Simulation summary

At the r2SCAN+rVV10 level, ZnSnSbP [Cc] shows a Zn–P nearest-neighbor distance of 2.36 Å, a Sn–P nearest-neighbor distance of 2.54 Å and a Zn–Sb nearest-neighbor distance of 2.63 Å. At the r2SCAN+rVV10 level, trigonal silver indium diselenide [P3m1] shows an imaginary part of the dielectric constant due to interband transitions at 3 eV of 5.4 and an imaginary part of the dielectric constant due to interband transitions at 5 eV of 7.2. At the r2SCAN level, tetragonal CrZnAl₂ [I4̄m2] (using the WZnAl₂ cell parameters) shows a DOS within ~0.2 eV of EF of 0.379 states/eV per atom, an average Fermi velocity of 6.861 10⁵ m/s, a spin polarization P close to the Fermi level of -27.40 % and a maximum spin magnetic moment on a single atom of 2.820 μB. According to HSE06, orthorhombic YCuO₃ [Pnma] has a calculated energy gap of 1.65 eV. According to rVV10, a (111) slab of Pd₆Zn₂B (thickness: approx. 9 Å, indexing: ordered cell, substitution: Pt for outermost Pd) has a work function φ of 5.58 eV. At the PBEsol level, tetragonal V₆AlGa [P4̄m2] (-1.5% isotropic strain within the (001) plane) shows an a of 4.699 Å, a lattice parameter c of 9.640 Å, a ρ of 6.278 g/cc, an average distance from each atom to its closest neighbor of 2.390 Å, a minimum distance from V to its nearest neighbors of 2.244 Å and a largest V–ligand distance in the first coordination shell of 2.993 Å. At the r2SCAN level, Fe2B3 [P63/mmc] shows a number of 3d electrons per iron atom in filled states of 6.9, a centroid of the occupied Fe 3d PDOS (EF = 0) of -2.71 eV, a number of 2p electrons per boron atom in filled states of 2.4 and a centroid of the occupied B 2p PDOS (EF = 0) of -5.19 eV. At the r2SCAN with HSE06 band edges level, Mg on the Al site in monoclinic La₂ScAlO₆ [P2₁/c] (in the growth limit that most favours this defect) shows a defect formation energy of the +1 charge state for EF at the valence band edge of 1.37 eV, a defect formation energy of the 0 charge state for EF at the valence band edge of 1.78 eV and a defect formation energy of the -1 charge state for EF at the valence band edge of 2.27 eV.